Calculated properties

We ran r2SCAN meta-GGA on ordered In₀.₂Al₀.₈N [R3m] (remark: doubtful: the k-mesh, or the interpolation on it, may be too coarse) and found that its lattice contribution to the c-axis thermal conductivity at 300 K is 25.83 W m-1 K-1.